First-principles data

At the PET-OMat-S (machine-learned potential) level, tetragonal Mn₅Ga₂Ge in #119 (remark: not the ground state) shows a cell volume of 202.4 Å³, a number of formula units Z of 2 and a volume per atom of 12.65 Å³.

At the r²SCAN level, cubic CoNi₃N in #221 shows a conventional cell volume (5 atoms) of 51.10 Å³.

According to SevenNet-0 (machine-learned potential), tetragonal BST50 in #123 has a unit cell volume (10 atoms) of 127.0 Å³.

According to LDA, trigonal CaMg₂P₂ in #164 has a unit-cell volume of 103.7 Å³ and a number of atoms in the cell of 5.

According to r²SCAN, monoclinic TaNbAs₂ in #6 has a cell volume V of 240.3 Å³ and a number of formula units Z of 3.

According to vdW-DF-cx, LuSe2 in P4/nmm has a unit cell volume of 128.5 Å³, a number of formula units Z of 2 and a volume per atom of 21.42 Å³.

At the r²SCAN level, cubic TaCr₄Ga in #216 shows a unit cell volume (Z = 4) of 312.7 Å³.

At the r2SCAN+rVV10 level, Tl2MgSi3Se8 in C2/c shows a volume of the conventional unit cell (56 atoms) of 1525 Å³.

At the r²SCAN level, orthorhombic Zr₃TiS₈ in #25 shows a volume of the conventional unit cell of 292.0 Å³, a number of atoms in the cell of 12 and a volume per atom of 24.33 Å³.

According to HISS, trigonal Ti₂CN in #156 has a unit cell volume (Z = 3) of 114.4 Å³.

According to HSE06, TaGeAs in I4mm has a conventional cell volume of 96.93 Å³ and a number of formula units Z of 2.

At the PBEsol level, trigonal Zn₄S₂SeTe in #156 shows a unit cell volume of 176.7 Å³, a number of atoms in the cell of 8 and a volume per atom of 22.09 Å³.

At the SevenNet-0 (machine-learned potential) level, tetragonal Ti₈Ru₃Cu₅ in #99 shows a unit cell volume (Z = 1) of 239.6 Å³ and a volume per atom of 14.97 Å³.

According to r²SCAN, tetragonal Sr₂Pt₄ZnGa₃ in #115 has a unit-cell volume of 196.7 Å³ and a number of formula units Z of 1.

At the r²SCAN level, tetragonal MoN₈ in #124 shows a cell volume of 330.5 Å³ and a number of formula units Z of 2.

At the PBEsol level, rhombohedral PdFe in #166 shows a cell volume (hexagonal axes) of 79.47 Å³, a number of atoms in the cell of 6 and a volume per atom of 13.24 Å³.

At the PBEsol level, tetragonal NiPt₆Ga in #123 shows a volume of the unit cell of 114.8 Å³ and a number of atoms in the cell of 8.

At the PBEsol level, Pt4NiCd in P4/mmm shows a unit-cell volume (Z = 1) of 88.74 Å³.

At the r²SCAN level, monoclinic CaZrGe₂O₇ in #5 shows a unit cell volume of 295.5 Å³ and a number of formula units Z of 2.

According to optB88-vdW, SnPtSe4 in P-3m1 has a volume of the conventional unit cell of 146.1 Å³ and a number of atoms in the cell of 6.

According to PET-OMat-S (machine-learned potential), MgCdSn2As4 in I-4 has a conventional cell volume of 465.0 Å³ and a number of atoms in the cell of 16.

According to PBEsol, hexagonal TaNbN₂ in #174 has a unit cell volume of 134.8 Å³ and a number of formula units Z of 3.

According to EAM (force field), tetragonal PtNiCu₆ in #123 has a volume of the conventional unit cell (8 atoms) of 93.07 Å³.

At the PBE level, monoclinic Cr₇MoN₈ in #8 (remark: doubtful) shows a volume of the unit cell (Z = 2) of 270.1 Å³.